First-principles data

compound, symmetry, functional, result
Sc2SnP, R-3m, r2SCAN meta-GGA, average Bader volume of Sc 11.7 Å^3; average Bader volume of Sn 36.1 Å^3; average Bader volume of P 27.2 Å^3
Sc2PtS, "Cmcm, No. 63", r2SCAN meta-GGA, average Bader volume of Sc 10.6 Å^3; average Bader volume of Pt 27.6 Å^3; average Bader volume of S 25.1 Å^3
BaMg2V2O8, "I4_1/acd, No. 142", r2SCAN meta-GGA, average Bader volume of Ba 22.7 Å^3; average Bader volume of Mg 4.7 Å^3; average Bader volume of V 7.3 Å^3; average Bader volume of O 14.5 Å^3
DyPt2Si, "Pnma, No. 62", r2SCAN meta-GGA, average Bader volume of Dy 14.9 Å^3; average Bader volume of Pt 21.5 Å^3; average Bader volume of Si 11.6 Å^3
RbK2TcO4, "I-42m, No. 121", r2SCAN meta-GGA, average Bader volume of Rb 26.3 Å^3; average Bader volume of K 19.8 Å^3; average Bader volume of Tc 16.4 Å^3; average Bader volume of O 17.8 Å^3
VNi3Ir, Cm, r2SCAN meta-GGA, average Bader volume of V 8.9 Å^3; average Bader volume of Ni 10.9 Å^3; average Bader volume of Ir 17.1 Å^3
Zr2BC, "Cmcm, No. 63", r2SCAN meta-GGA, average Bader volume of Zr 12.9 Å^3; average Bader volume of B 13.0 Å^3; average Bader volume of C 15.1 Å^3
zirconium pyroarsenate, "Pnnm, No. 58", r2SCAN meta-GGA, average Bader volume of Zr 10.0 Å^3; average Bader volume of As 7.6 Å^3; average Bader volume of O 18.1 Å^3
PuPd6Au, "P4/mmm, No. 123", r2SCAN meta-GGA, average Bader volume of Pu 16.9 Å^3; average Bader volume of Pd 16.1 Å^3; average Bader volume of Au 18.1 Å^3
GdAu2(SO4)4, C2/m, r2SCAN meta-GGA, average Bader volume of Gd 14.7 Å^3; average Bader volume of Au 20.2 Å^3; average Bader volume of S 3.5 Å^3; average Bader volume of O 14.6 Å^3
InSb2Te, "P4/mmm, No. 123", r2SCAN+rVV10, average Bader volume of In 22.9 Å^3; average Bader volume of Sb 29.8 Å^3; average Bader volume of Te 34.2 Å^3
Mg3ZrAg4, "P4/mmm, No. 123", r2SCAN meta-GGA, average Bader volume of Mg 6.3 Å^3; average Bader volume of Zr 16.8 Å^3; average Bader volume of Ag 28.2 Å^3
BaPd2In9, "P6/mmm, No. 191", r2SCAN meta-GGA, average Bader volume of Ba 32.3 Å^3; average Bader volume of Pd 20.7 Å^3; average Bader volume of In 26.0 Å^3
Zr2Co3Cu4, "Fmmm, No. 69", r2SCAN meta-GGA, average Bader volume of Zr 13.4 Å^3; average Bader volume of Co 12.7 Å^3; average Bader volume of Cu 14.0 Å^3
Pt3AgB, "Imm2, No. 44", r2SCAN meta-GGA, average Bader volume of Pt 16.8 Å^3; average Bader volume of Ag 15.3 Å^3; average Bader volume of B 5.6 Å^3
Mg2AuAl3, "P6_3/mmc, No. 194", r2SCAN meta-GGA, average Bader volume of Mg 6.7 Å^3; average Bader volume of Au 38.4 Å^3; average Bader volume of Al 18.2 Å^3
RbBe2ScCl8, "R-3, No. 148", r2SCAN+rVV10, average Bader volume of Rb 27.8 Å^3; average Bader volume of Be 1.8 Å^3; average Bader volume of Sc 9.7 Å^3; average Bader volume of Cl 29.5 Å^3
LaOsRhB2, "F222, No. 22", r2SCAN meta-GGA, average Bader volume of La 20.4 Å^3; average Bader volume of Os 19.2 Å^3; average Bader volume of Rh 17.8 Å^3; average Bader volume of B 9.5 Å^3
Y3Mg3CuAgAu, "P-6, No. 174", r2SCAN meta-GGA, average Bader volume of Y 17.9 Å^3; average Bader volume of Mg 9.1 Å^3; average Bader volume of Cu 41.0 Å^3; average Bader volume of Ag 39.2 Å^3; average Bader volume of Au 41.1 Å^3
Ca3Rh2, "R-3, No. 148", r2SCAN meta-GGA, average Bader volume of Ca 15.6 Å^3; average Bader volume of Rh 37.0 Å^3
Cs2LaNp3O12, "C2/m, No. 12", r2SCAN+U, average Bader volume of Cs 40.8 Å^3; average Bader volume of La 19.2 Å^3; average Bader volume of Np 13.8 Å^3; average Bader volume of O 17.0 Å^3
Ba2MgAs2, "P2_1/c, No. 14", r2SCAN+rVV10, average Bader volume of Ba 30.2 Å^3; average Bader volume of Mg 7.2 Å^3; average Bader volume of As 45.5 Å^3
La2Pd4CuAl3, "P-4m2, No. 115", r2SCAN meta-GGA, average Bader volume of La 22.0 Å^3; average Bader volume of Pd 26.3 Å^3; average Bader volume of Cu 15.4 Å^3; average Bader volume of Al 9.9 Å^3
La2Ru3Si5, "Ibam, No. 72", r2SCAN meta-GGA, average Bader volume of La 19.6 Å^3; average Bader volume of Ru 19.3 Å^3; average Bader volume of Si 15.4 Å^3